Simulation summary

Mg(10$\bar{1}$0)–single-layer α-In$_{2}$Se$_{3}$ (octahedral In down) interface | r2SCAN+rVV10 (remark: the sheet didn't stay whole) | work of separation without relaxation 6.00 J/m^2 | vertical separation d$_{z}$ at the interface 0.188 Å | contact work function 3.73 eV | vacuum level (VL) shift due to the added sheet 1.08 eV
BiTl$_{3}$Cs$_{2}$ (C2/c) | r2SCAN | mean Bader effective charge Q$_{B}$ of Cs 0.70 e | mean Bader effective charge Q$_{B}$ of Tl -0.23 e | mean Bader effective charge Q$_{B}$ of Bi -0.71 e
SmNdO$_{2}$Cl$_{2}$ (P4mm) | r2SCAN | occupation n_3p per Cl atom 5.5 | mean energy of the filled chlorine 3p states measured from the valence band edge -1.98 eV
chalcopyrite copper gallium telluride, interstitial gallium | r2SCAN+rVV10 with HSE06 band edges | photoluminescence linewidth at 300 K for recombination of a valence-band hole with the defect in charge state 0 0.25 eV
MoZrSr$_{2}$O$_{6}$ (P2$_{1}$/c) | r2SCAN+U | heat of formation -3.15 eV per atom
ScInN2 (R-3m), at 3 GPa | r2SCAN | volume change -1.440 %
Pd$_{5}$Se (C2/m) | r2SCAN | average volume per atom 15.4 Å^3/atom
W$_{4}$Nb$_{5}$ (I4/mmm), substitutional hafnium impurity at the niobium site (8-fold site), on 1 of 15 sublattice sites | PBEsol | energy of substitution 0.34 eV
Sc$_{3}$S$_{2}$ (P6$_{3}$mc) | r2SCAN+rVV10 | density 3.41 g/cc | formation energy with respect to competing phases 22 meV atom⁻¹ | E$_{coh}$ 5.47 eV per atom | total density of states (TDOS) at E$_{F}$ 0.47 per eV per atom
Tc$_{3}$AlCu$_{3}$LaO$_{12}$ (R$\bar{3}$) | r2SCAN+U | maximum atomic magnetic moment μ$_{max}$ 1.58 μB | J$_{s}$ 0.00 T | magnetic energy difference ΔE = E$_{other}$ − E$_{FM}$ (lowest-energy other order) -156 meV per magnetic atom
Zn$_{2}$PdMgSr (Imm2) | r2SCAN | CIE L* 90 | CIE a* -2 | color parameter b* 8 | CIE 1976 a,b chroma 9
A-site-ordered spinel Cr$_{4}$InCuS$_{8}$ | r2SCAN | total magnetic moment per atom 0.00 μB per atom
Sn$_{12}$Pd$_{4}$Y (Im$\bar{3}$) | r2SCAN (remark: metallic, and in good metals electrons carry most of the heat) | K/G 5.89 | speed of longitudinal sound waves 3.56 km/s | shear sound velocity 1.33 km/s | mean acoustic wave velocity 1.50 km/s | θ$_{D}$ 154 K | theoretical minimum κ$_{L}$ 0.41 W/m-K
Bi3Ga5O12 (Ia-3d), Ga vacancy, site 24d at 0.38 0 0.25, in the growth that favours it most | r2SCAN with HSE06 band edges | ΔE$_{f}$(q = +2) with the Fermi energy at the VBM 2.31 eV | ΔE$_{f}$(q = +1) with the Fermi energy at the VBM 2.96 eV | ΔE$_{f}$(q = -3) with the Fermi energy at the VBM 6.26 eV
Sr2BiSnO6 (P21/c) | r2SCAN | occupation n_5p per Sn atom 0.9 | occupied Sn 5p band centre relative to E$_{F}$ -4.92 eV | occupation n_2p per O atom 5.1 | occupied O 2p band centre relative to E$_{F}$ -3.22 eV
Al$_{2}$Sr$_{2}$SiO$_{7}$ (P2$_{1}$) | r2SCAN (remark: signs depend on the cell's orientation) | piezoelectric polarisation per unit strain, e$_{34}$ -0.04 C m⁻² | piezoelectric polarisation per unit strain, e$_{36}$ 0.23 C m⁻²
PtIrGe$_{6}$S$_{2}$ (P$\bar{1}$) | r2SCAN | heat of formation -0.27 eV per atom
α-Al2O3 (R-3c), at 600 K | r2SCAN | 100 × F$_{cubic}$/F$_{harmonic}$ at classical thermal displacements 14 | percentage share of four-phonon interactions in the scattering of heat-conducting phonons 7 | percentage of κ$_{lat}$ carried by phonon coherences 7
BaSrYWO6 (P-1) | r2SCAN+U | elastic modulus c$_{24}$ -6.0 GPa | elastic modulus c$_{25}$ 1.3 GPa | elastic modulus c$_{26}$ 2.1 GPa | elastic modulus c$_{34}$ -5.7 GPa | elastic modulus c$_{35}$ 0.3 GPa | elastic modulus c$_{36}$ -13.7 GPa
Pd$_{10}$LaCa (Pmmm) | r2SCAN | elastic modulus c$_{11}$ 230 GPa | elastic modulus c$_{12}$ 98.1 GPa | elastic modulus c$_{13}$ 98.2 GPa | elastic modulus c$_{22}$ 190 GPa | elastic modulus c$_{23}$ 101 GPa | elastic modulus c$_{33}$ 192 GPa
InTi$_{4}$N (100) (Cmcm), top layer InTi4N, then InTi4N | r2SCAN | mean in-plane tensile surface stress 1.1 N/m
TiTaMoRu3 (P3m1) | r2SCAN | c-axis resistivity–mean free path product 8.780 10⁻¹⁶ Ω m²
RaTl$_{2}$S$_{2}$ (R$\bar{3}$m) | r2SCAN+rVV10 | occupation n_6s per Tl atom 1.7 | mean energy of the filled thallium 6s states measured from the valence band edge -4.72 eV | occupation n_6p per Tl atom 1.2 | occupation n_3p per S atom 5.0 | mean energy of the filled sulfur 3p states measured from the valence band edge -1.84 eV
MgY$_{5}$ (C2/m) | r2SCAN | mean Bader effective charge Q$_{B}$ of Y 0.26 e | mean Bader effective charge Q$_{B}$ of Mg -1.30 e
ScTeCl (Pmmn) | r2SCAN+rVV10 | occupation n_3d per Sc atom 1.6 | occupation n_5s per Te atom 1.8 | mean energy of the filled tellurium 5s states measured from the valence band edge -11.07 eV | occupation n_5p per Te atom 4.6 | mean energy of the filled tellurium 5p states measured from the valence band edge -2.54 eV | occupation n_3p per Cl atom 5.5
PtNiSc$_{2}$C (P4/mmm) | r2SCAN | ρλ along the worst axis 19.4 ×10⁻¹⁶ Ω m²
Na2Nb3Cl9 (C2/m) | r2SCAN shifted to the HSE06 gap | computed onset–gap separation (E$_{onset}$ − E$_{gap}$) 0.04 eV | energy at which direct absorption first reaches 10 per micrometre 1.53 eV | direct absorption coefficient at 589 nm 0.00 per μm | ideal solar cell efficiency for a 0.5 μm thick absorber with direct absorption only 17.6 %
TlSn2(PO4)3 (R-3c) | r2SCAN | occupation n_5p per Sn atom 0.9 | mean energy of the filled tin 5p states measured from the valence band edge -5.97 eV | occupation n_3p per P atom 1.1 | mean energy of the filled phosphorus 3p states measured from the valence band edge -5.27 eV | occupation n_2p per O atom 5.1 | mean energy of the filled oxygen 2p states measured from the valence band edge -2.90 eV
Cr2S3 (R-3c) | r2SCAN + SOC | total spin magnetisation (μ₀M_spin) 0.82 T
Ga$_{7}$Ni$_{3}$ (Im$\bar{3}$m), holes | r2SCAN + SOC (remark: The undoped crystal's own electrons and holes change the coefficient by 10 μV/K or more up to 10²¹ per cm³ at 300 K, up to 10²¹ at 600 K and up to 10²¹ at 900 K, and the second set's often at heavier doping and lower temperature too. Those values, of which some even have their sign reversed, hang on the overlap, and on giving electrons and holes the same relaxation time. HSE06 gives these bands no gap) | Seebeck coefficient at 300 K and a carrier concentration of 1e+18 cm⁻³ -4 μV K⁻¹ | Seebeck coefficient at 300 K and a carrier concentration of 1e+19 cm⁻³ -4 μV K⁻¹ | Seebeck coefficient at 300 K and a carrier concentration of 1e+20 cm⁻³ -3 μV K⁻¹ | Seebeck coefficient at 300 K and a carrier concentration of 1e+21 cm⁻³ -6 μV K⁻¹
TiInF$_{6}$ (P$\bar{1}$) | r2SCAN+U and HSE06 | ion-clamped dielectric constant 2.22 | lattice contribution to the static dielectric constant 4.11 | refractive index (RI) 1.49 | birefringence 0.018 | reflectivity below the band gap 0.039 | high-frequency polarizability α$_{∞}$ 7.82 Å³ per formula unit
Sc$_{2}$GeSe$_{4}$ (Fd$\bar{3}$m) | PET-MAD-S 1.6 (machine-learned potential) | min. optical phonon freq. at Γ (imag. as negative) 75.64 cm⁻¹ | lattice thermal conductivity at 300 K, averaged over x, y and z 2.040 W/m-K | average lattice thermal conductivity of the isotopically pure crystal at 300 K 2.063 W/m-K